Simulation summary

1L-WTeS/1L-WSeTe
functional: r²SCAN+rVV10 with HSE06 band edges
remark: this method failed a lab check: barrier for holes
hole barrier from the lower sheet into the upper: 1.28 eV

PdS2 on HfS2
functional: r²SCAN+rVV10 with HSE06 band edges
remark: this method failed a lab check: barrier for holes
hole barrier from the lower sheet into the upper: -0.636 eV

1L-LaOBr/1L-phosphorene
functional: r²SCAN+rVV10 with HSE06 band edges
remark: this method failed a lab check: barrier for holes
hole barrier from the lower sheet into the upper: 2.54 eV

HgI2 on SnS
functional: r²SCAN+rVV10 with HSE06 band edges
remark: this method failed a lab check: barrier for holes
hole barrier from the lower sheet into the upper: 1.304 eV